First-principles data

Task: estimate the r2SCAN+rVV10 result for Y2CoSe2F4 (space group Pm).
Answer: cell volume V 1133 Å³ and number of atoms in the cell 72

Task: estimate the PET-OMat-S (machine-learned potential) result for Ni7AlGe2 (space group I4/mmm).
Answer: volume of the conventional unit cell (Z = 2) 251.7 Å³ and volume per atom 12.58 Å³

Q: What does r2SCAN+D3(BJ)-ATM+SOC give for Rb$_{2}$MgSiS$_{4}$ (space group I$\bar{4}$2m)?
A: The unit cell volume is 399.6 Å³, the number of atoms in the cell is 16 and the volume per atom is 24.98 Å³.

Q: What does HSE06 give for CsGeBiBr6 (space group P312)?
A: The unit cell volume (9 atoms) is 384.8 Å³.

Q: What does PBEsol give for Y₂H₂SOSe₂ (space group Pm)?
A: The cell volume is 145.1 Å³, the number of formula units Z is 1 and the volume per atom is 18.14 Å³.

Q: What does r2SCAN+rVV10 give for Sr$_{2}$SbI (space group P6$_{3}$/mmc)?
A: The volume of the conventional unit cell is 315.8 Å³ and the number of atoms in the cell is 8.

Q: What does HSE06 give for Zr$_{2}$CN$_{4}$ (space group P$\bar{3}$m1) (remark: doubtful)?
A: The volume of the unit cell is 87.19 Å³, the number of atoms in the cell is 7 and the volume per atom is 12.46 Å³.

Q: What does MACE-MPA-0+D3(BJ) (machine-learned potential) give for HfZrS$_{4}$ (space group C2/m)?
A: The unit cell volume (24 atoms) is 523.4 Å³.

Task: estimate the PBE result for Ni2GeSi (space group Pmc21).
Answer: unit-cell volume 103.8 Å³ and number of formula units Z 2

Q: What does PET-MAD-S 1.6 (machine-learned potential) give for ZnTlGe (space group P6$_{3}$mc)?
A: The unit-cell volume (Z = 2) is 152.4 Å³.

Task: estimate the HSE06 result for Pt$_{5}$AlGe (space group P4/mmm).
Answer: volume of the conventional unit cell (7 atoms) 108.0 Å³ and volume per atom 15.44 Å³

Task: estimate the LDA result for Ga$_{3}$InN$_{4}$ (space group Cmmm).
Answer: unit cell volume 158.9 Å³, number of formula units Z 2 and volume per atom 9.933 Å³